formula  space group  system  method  remark  formation energy from the elements [eV atom⁻¹]
ordered Y2Co2In0.5Ga0.5  C2  ferromagnetic  DFT (LDA)  doubtful  -0.42
BeSiSb2  I-42d  -  DFT-r2SCAN  -  0.03
Bi4Sb3S  Pm  -  r²SCAN+rVV10  -  -0.01
Na2TlScBr6  R3  -  r²SCAN+rVV10  -  -1.66
MgAgAlSe3  Cc  -  DFT-PBEsol  doubtful: it relaxed to a cell whose proportions differ from the given one's by over 8%  -0.77
Rb2TeCl4Br2  I4/mmm  -  PET-MAD-S 1.6 (machine-learned potential)  -  -1.44
Pt8Cu2Au  C2/m  -  DFT-r2SCAN  -  -0.05
Sr2Ag2RuO6  C2/m  -  DFT-r2SCAN  -  -1.50
ZnPdP2O7  Imma  -  DFT-r2SCAN  -  -1.89
Ta4N3  I4/mmm  -  DFT-PBEsol  -  -1.10
CsK2AgO2  I4/mmm  -  DFT (LDA)  doubtful: it includes the strain energy of another functional's geometry  -1.13
IrPd7Pt4  P-3m1  -  DFT-r2SCAN  -  -0.01
SrRuNiSi2  I-4m2  -  MACE-MPA-0 (machine-learned potential)  -  -0.61
TiMoB2  Amm2  -  DFT-r2SCAN  -  -0.86
LaCo2Si4  Pnma  -  DFT-r2SCAN  -  -0.54
Sc5ZrSn3  P63/mcm  -  DFT-r2SCAN  -  -0.62